Formula, Symmetry, Theory, Net moment [μB per formula unit]
magnesium nickel silicide (Mg2Ni3Si), R-3m, r2SCAN meta-GGA, 0.00